Be₄TeS₃ (Pmn2₁) / r2SCAN / unit-cell volume: 260.6 Å³ / number of formula units Z: 2 / volume per atom: 16.29 Å³
Zn4Sb2IBr (I-4) / LDA / unit cell volume (16 atoms): 444.3 Å³ / volume per atom: 27.77 Å³
LiLaHfZrO₆ (I4̄) / RPBE / unit-cell volume: 275.3 Å³ / number of formula units Z: 2
Tb₂SbN (P4/nmm) / r2SCAN+rVV10 / volume of the conventional unit cell: 181.2 Å³ / number of atoms in the cell: 8 / volume per atom: 22.65 Å³
YZnNiGe2 (I-4m2) / PBEsol / cell volume: 164.1 Å³ / number of formula units Z: 2
GaIn₂Sb₃ (P3m1) / PET-OMat-S (machine-learned potential) / unit cell volume (6 atoms): 206.5 Å³ / volume per atom: 34.42 Å³
Cd₃(SH)S₂Cl (C2/c) / r2SCAN / unit cell volume (64 atoms): 1564 Å³
Sc4CdSnC2 (P-6m2) / PBE / cell volume (8 atoms): 148.0 Å³
Ge₃Sn (C2/m) / PBEsol / unit cell volume (16 atoms): 411.1 Å³ / volume per atom: 25.69 Å³
Li₂PrSb₂ (P3̄m1) / r2SCAN+rVV10 / cell volume: 134.8 Å³ / number of formula units Z: 1
CaFeRuGe₂ (I4̄m2) / optB86b-vdW / conventional cell volume (10 atoms): 173.8 Å³ / volume per atom: 17.38 Å³
Sb₂AlAs₃ (P3m1) / r2SCAN (remark: doubtful: it relaxed to a cell whose proportions differ from the given one's by over 8%) / unit cell volume: 193.7 Å³ / number of formula units Z: 1
ThCr2Si2-type LaPd₂As₂ / MACE-MPA-0 (machine-learned potential) / unit-cell volume: 197.3 Å³ / number of formula units Z: 2
LuYO₄ (Cm) / r2SCAN / unit cell volume (12 atoms): 150.7 Å³
Ba₈Rh₂AsP (P1̄) / PBEsol / cell volume V: 549.4 Å³ / number of formula units Z: 1
In2GaAl2P5 (I-4m2) / PBEsol / unit-cell volume: 444.7 Å³ / number of formula units Z: 2
HfZrN2O (I4mm) / r2SCAN / unit cell volume: 175.4 Å³ / number of atoms in the cell: 10
CuNiFeKrS₄ (P1) / r2SCAN+rVV10 / unit-cell volume: 948.0 Å³ / number of formula units Z: 6
Ga₂AlAs₂Sb (P3m1) / M06-SX / volume of the unit cell: 294.1 Å³ / number of atoms in the cell: 12
GaTeBr (Pnnm) / HSE06+D3 / unit-cell volume (12 atoms): 355.9 Å³
CrB-type YSi (Cmcm) / SevenNet-0 (machine-learned potential) / unit-cell volume (Z = 4): 174.2 Å³
TiMo₅ (Cmmm) / PBEsol / unit cell volume: 183.2 Å³ / number of atoms in the cell: 12
Zn2HgTe3 (P1) / r2SCAN / unit cell volume (12 atoms): 333.6 Å³ / volume per atom: 27.80 Å³
Ti₃TaC₃O₂ (P3m1) / r2SCAN+rVV10 / cell volume: 97.56 Å³ / number of formula units Z: 1 / volume per atom: 10.84 Å³
Zn₆Te₄SSe (P4̄m2) / PBEsol / unit cell volume (12 atoms): 304.7 Å³
Y₃Rh₄Hg (R3̄m) / PBEsol / cell volume (hexagonal axes): 440.6 Å³ / number of atoms in the cell: 24
VCuGa₂ (P4/mmm) / r2SCAN / cell volume (Z = 1): 53.44 Å³
Al3BAs4 (Amm2) / HSE12s / volume of the unit cell (Z = 2): 324.6 Å³
Bi₂Ge₂PoTe₄ (P3m1) / vdW-DF-cx / cell volume (9 atoms): 276.6 Å³ / volume per atom: 30.73 Å³
MgNiPt₃S₅O₃ (Cm) / r2SCAN / unit cell volume (Z = 2): 437.3 Å³
Ir₂Co₃Al₅ (P6̄m2) / PBE / unit cell volume (10 atoms): 140.4 Å³ / volume per atom: 14.04 Å³
Sr₅InGa₄ (P4/mmm) / r2SCAN / volume of the unit cell: 303.1 Å³ / number of atoms in the cell: 10